{"formula": "MgZnO2", "sg": "P3m1", "xc": "DFT-LDA", "volume of the unit cell [Å³]": 45.40, "number of atoms in the cell": 4, "volume per atom [Å³]": 11.35}
{"formula": "Pb3SeTe2", "sg": "P-3m1, No. 164", "xc": "r²SCAN+rVV10", "volume of the unit cell (Z = 1) [Å³]": 193.7, "volume per atom [Å³]": 32.29}
{"formula": "NbO6Sr2Zn", "sg": "P21/c, No. 14", "xc": "r2SCAN meta-GGA", "volume of the unit cell (20 atoms) [Å³]": 251.6}
{"formula": "Hg2KLi3", "sg": "P6/mmm, No. 191", "xc": "r2SCAN meta-GGA", "volume of the unit cell [Å³]": 146.5, "number of formula units Z": 1, "volume per atom [Å³]": 24.41}
{"formula": "LiVMoO6", "sg": "R3", "xc": "r²SCAN+rVV10", "volume of the unit cell (hexagonal axes, Z = 3) [Å³]": 290.8, "volume per atom [Å³]": 10.77}
{"formula": "Hf3MgN4", "sg": "Pm-3m, No. 221", "xc": "HSE06 hybrid DFT", "volume of the unit cell (Z = 1) [Å³]": 90.09}
{"formula": "Cs2Rb2OBr2", "sg": "I4/mmm", "xc": "optB88-vdW", "volume of the unit cell [Å³]": 515.2, "number of atoms in the cell": 14, "volume per atom [Å³]": 36.80}
{"formula": "pyrochlore In2O7Ru2", "xc": "r2SCAN meta-GGA", "volume of the unit cell [Å³]": 997.0, "number of atoms in the cell": 88}